DFT results

Crystal  Symmetry  Functional  Remark  Result  measured
Zn2Ge2As3P  No. 5  DFT (r2SCAN)  -  band-gap shift per unit pressure 91.5 meV/GPa; theoretical dE_g/d ln V -6.71 eV; theoretical logarithmic volume derivative of the minimum direct bandgap -6.71 eV; modulus of hydrostatic compression 73.3 GPa  -
NbS2Br2  No. 2  r²SCAN+rVV10  -  band-gap shift per unit pressure -46.3 meV/GPa; theoretical dE_g/d ln V 1.00 eV; theoretical logarithmic volume derivative of the minimum direct bandgap 0.83 eV; modulus of hydrostatic compression 21.7 GPa  -
SrRh2Se4O12  No. 10  DFT (r2SCAN)  -  band-gap shift per unit pressure 9.9 meV/GPa; theoretical dE_g/d ln V -0.60 eV; theoretical logarithmic volume derivative of the minimum direct bandgap -1.82 eV; modulus of hydrostatic compression 60.4 GPa  -
Sc2Mo3O12  Pbcn  DFT (r2SCAN)  -  band-gap shift per unit pressure 73.0 meV/GPa; theoretical dE_g/d ln V -2.22 eV; theoretical logarithmic volume derivative of the minimum direct bandgap -2.36 eV; modulus of hydrostatic compression 30.4 GPa  -
CuCaAs  No. 194  DFT (r2SCAN)  -  band-gap shift per unit pressure 0.8 meV/GPa; theoretical dE_g/d ln V -0.05 eV; theoretical logarithmic volume derivative of the minimum direct bandgap -5.42 eV; modulus of hydrostatic compression 66.7 GPa  -
stannite-type InZn2CuS4  -  DFT (r2SCAN)  -  band-gap shift per unit pressure 55.2 meV/GPa; theoretical dE_g/d ln V -4.22 eV; theoretical logarithmic volume derivative of the minimum direct bandgap -4.22 eV; modulus of hydrostatic compression 76.4 GPa  -
MnZn4S5  No. 8  DFT (r2SCAN)  -  band-gap shift per unit pressure 47.6 meV/GPa; theoretical dE_g/d ln V -3.56 eV; theoretical logarithmic volume derivative of the minimum direct bandgap -3.56 eV; fractional change in magnetic moment per fractional change in volume 0.12; modulus of hydrostatic compression 74.7 GPa  -
VMnCa2O6  No. 11  r²SCAN+U  -  band-gap shift per unit pressure -36.0 meV/GPa; theoretical dE_g/d ln V 5.80 eV; theoretical logarithmic volume derivative of the minimum direct bandgap 5.97 eV; fractional change in magnetic moment per fractional change in volume 0.37; modulus of hydrostatic compression 161 GPa  -
MnZn2MgS4  No. 121  DFT (r2SCAN)  -  band-gap shift per unit pressure 29.5 meV/GPa; theoretical dE_g/d ln V -2.04 eV; theoretical logarithmic volume derivative of the minimum direct bandgap -2.04 eV; fractional change in magnetic moment per fractional change in volume 0.04; modulus of hydrostatic compression 69.0 GPa  -
SnCdCs2Te4  No. 121  r²SCAN+rVV10  -  band-gap shift per unit pressure -97.4 meV/GPa; theoretical dE_g/d ln V 1.82 eV; theoretical logarithmic volume derivative of the minimum direct bandgap 0.43 eV; modulus of hydrostatic compression 18.7 GPa  -
K3Ir2H9  P63/mmc  DFT (r2SCAN)  -  band-gap shift per unit pressure 18.5 meV/GPa; theoretical dE_g/d ln V -0.39 eV; theoretical logarithmic volume derivative of the minimum direct bandgap -0.40 eV; modulus of hydrostatic compression 21.3 GPa  -
double perovskite NbLaCa2O6  -  DFT (r2SCAN)  -  band-gap shift per unit pressure 13.5 meV/GPa; theoretical dE_g/d ln V -1.79 eV; theoretical logarithmic volume derivative of the minimum direct bandgap -1.10 eV; modulus of hydrostatic compression 132 GPa  -
CdI2-type titanium dichloride  No. 164  r²SCAN+U+rVV10  -  band-gap shift per unit pressure -73.6 meV/GPa; theoretical dE_g/d ln V 1.46 eV; theoretical logarithmic volume derivative of the minimum direct bandgap 0.99 eV; fractional change in magnetic moment per fractional change in volume 0.09; modulus of hydrostatic compression 19.8 GPa  -
BaZn(CN2)2  Pbca  DFT (r2SCAN)  -  band-gap shift per unit pressure 56.4 meV/GPa; theoretical dE_g/d ln V -2.55 eV; theoretical logarithmic volume derivative of the minimum direct bandgap -2.70 eV; modulus of hydrostatic compression 45.2 GPa  -
LiErP4O12 (lithium erbium tetraphosphate)  No. 15  DFT (r2SCAN)  4f levels left out  band-gap shift per unit pressure 55.9 meV/GPa; theoretical dE_g/d ln V -3.37 eV; theoretical logarithmic volume derivative of the minimum direct bandgap -3.44 eV; modulus of hydrostatic compression 60.3 GPa  -
CsClO2  No. 63  DFT (r2SCAN)  -  band-gap shift per unit pressure -78.5 meV/GPa; theoretical dE_g/d ln V 1.25 eV; theoretical logarithmic volume derivative of the minimum direct bandgap 0.84 eV; modulus of hydrostatic compression 15.9 GPa  -
BiBaS2F  No. 129  r²SCAN+rVV10  -  band-gap shift per unit pressure -20.5 meV/GPa; theoretical dE_g/d ln V 1.13 eV; theoretical logarithmic volume derivative of the minimum direct bandgap 0.95 eV; modulus of hydrostatic compression 55.2 GPa  -
TaCa2Na3O6  No. 70  DFT (r2SCAN)  -  band-gap shift per unit pressure 9.5 meV/GPa; theoretical dE_g/d ln V -0.88 eV; theoretical logarithmic volume derivative of the minimum direct bandgap -0.59 eV; modulus of hydrostatic compression 92.7 GPa  -
La2NiMnO6 (lanthanum nickel manganite)  No. 12  r²SCAN+U  -  band-gap shift per unit pressure 9.5 meV/GPa; theoretical dE_g/d ln V -1.68 eV; theoretical logarithmic volume derivative of the minimum direct bandgap -2.06 eV; fractional change in magnetic moment per fractional change in volume 0.22; modulus of hydrostatic compression 177 GPa  -
InMgAgSe3  No. 8  r²SCAN+rVV10  -  band-gap shift per unit pressure 41.0 meV/GPa; theoretical dE_g/d ln V -2.13 eV; theoretical logarithmic volume derivative of the minimum direct bandgap -2.15 eV; modulus of hydrostatic compression 52.0 GPa  -
Al3CuLa4O12  No. 229  DFT (r2SCAN)  -  band-gap shift per unit pressure 10.1 meV/GPa; theoretical dE_g/d ln V -2.08 eV; fractional change in magnetic moment per fractional change in volume 0.04; modulus of hydrostatic compression 206 GPa  -
WIn2O6  No. 58  DFT (r2SCAN)  -  band-gap shift per unit pressure 12.9 meV/GPa; theoretical dE_g/d ln V -1.38 eV; theoretical logarithmic volume derivative of the minimum direct bandgap -1.38 eV; modulus of hydrostatic compression 107 GPa  -
ZnTeO4  No. 30  DFT (r2SCAN)  -  band-gap shift per unit pressure 26.7 meV/GPa; theoretical dE_g/d ln V -4.33 eV; theoretical logarithmic volume derivative of the minimum direct bandgap -4.33 eV; modulus of hydrostatic compression 162 GPa  -
MgV2O10P2  No. 14  r²SCAN+U  -  band-gap shift per unit pressure -21.2 meV/GPa; theoretical dE_g/d ln V 2.10 eV; theoretical logarithmic volume derivative of the minimum direct bandgap 2.07 eV; fractional change in magnetic moment per fractional change in volume 0.23; modulus of hydrostatic compression 99.1 GPa  -
La5FeRe3O16  P-1  r²SCAN+U  -  band-gap shift per unit pressure -8.0 meV/GPa; theoretical dE_g/d ln V 1.17 eV; theoretical logarithmic volume derivative of the minimum direct bandgap 0.86 eV; fractional change in magnetic moment per fractional change in volume -0.02; modulus of hydrostatic compression 146 GPa  -
SbP3O9  Cc  DFT (r2SCAN)  -  band-gap shift per unit pressure 15.7 meV/GPa; theoretical dE_g/d ln V -0.66 eV; theoretical logarithmic volume derivative of the minimum direct bandgap -0.95 eV; modulus of hydrostatic compression 42.0 GPa  -
C6H6BrCdNO3  No. 2  r²SCAN+rVV10  -  band-gap shift per unit pressure -45.4 meV/GPa; theoretical dE_g/d ln V 0.68 eV; theoretical logarithmic volume derivative of the minimum direct bandgap 0.68 eV; modulus of hydrostatic compression 15.0 GPa  -
Ni2Se2O7  No. 8  r²SCAN+U+rVV10  -  band-gap shift per unit pressure -72.6 meV/GPa; theoretical dE_g/d ln V 1.02 eV; theoretical logarithmic volume derivative of the minimum direct bandgap 0.17 eV; fractional change in magnetic moment per fractional change in volume 0.02; modulus of hydrostatic compression 14.1 GPa  -
CuGa2O4 (copper(II) gallate)  No. 141  DFT (r2SCAN)  -  band-gap shift per unit pressure 12.0 meV/GPa; theoretical dE_g/d ln V -2.17 eV; theoretical logarithmic volume derivative of the minimum direct bandgap -2.18 eV; fractional change in magnetic moment per fractional change in volume -0.01; modulus of hydrostatic compression 181 GPa  -
Co2(AsO4)(OH) (cobalt hydroxyarsenate)  No. 58  r²SCAN+U  -  band-gap shift per unit pressure -6.8 meV/GPa; theoretical dE_g/d ln V 0.60 eV; theoretical logarithmic volume derivative of the minimum direct bandgap 0.60 eV; fractional change in magnetic moment per fractional change in volume 0.01; modulus of hydrostatic compression 88.0 GPa  -
VYO3  No. 74  r²SCAN+U  -  band-gap shift per unit pressure 4.0 meV/GPa; theoretical dE_g/d ln V -0.73 eV; theoretical logarithmic volume derivative of the minimum direct bandgap -0.13 eV; fractional change in magnetic moment per fractional change in volume 0.25; modulus of hydrostatic compression 181 GPa  -
ZrW2O8 (zirconium tungstate)  No. 12  r²SCAN+rVV10  -  band-gap shift per unit pressure 38.3 meV/GPa; theoretical dE_g/d ln V -0.84 eV; theoretical logarithmic volume derivative of the minimum direct bandgap -1.80 eV; modulus of hydrostatic compression 21.8 GPa  ZrW2O8 (cubic, P213): bulk modulus = 72.5 GPa